Ag3Co(CN)6 (P-31m) | HSE06 hybrid DFT | calculated band gap 4.86 eV
β-aluminium titanate, Co_Ti defect | r²SCAN with HSE06 band edges | emission width at 300 K (electron capture at charge 0) 0.72 eV
Tl2Ru2O7 pyrochlore | r2SCAN meta-GGA | energy above hull 0.0 meV/atom | cohesive energy 4.37 eV/atom | density 9.00 g/cm³ | formation energy with spin-orbit coupling -1.019 eV/atom
avogadrite (potassium fluoborate) | r²SCAN + SOC | valence spin splitting 0.00 meV | valence spin splitting coefficient α 0.00 eV Å | conduction spin splitting 0.00 meV | conduction spin splitting coefficient α 0.00 eV Å
Ca2N/ML PdSe2 contact | r²SCAN+rVV10 (remark: the sheet didn't stay whole) | unrelaxed work of separation 2.57 J/m² | spacing 2.46 Å | work function of the contact 3.59 eV | change of vacuum level on adding the sheet 1.26 eV
tetragonal CH2N4O (#92) | r²SCAN+rVV10 shifted to the HSE06 gap | onset of direct absorption at 1 per μm 5.94 eV | calculated onset above band gap 0.00 eV | onset of direct absorption at 10 per μm 5.98 eV | direct absorption at 589 nm 0.00 per μm | efficiency of an ideal solar cell 0.5 μm thick by direct absorption 0.0 %
orthorhombic HfPd3Au2 (#65) | DFT (PBEsol) | lowest optical phonon at the zone centre (negative if imaginary) 88.07 cm⁻¹
tetragonal Fe2CrCSn (#123) | PET-OMat-S (machine-learned potential) | formation energy 0.02 eV/atom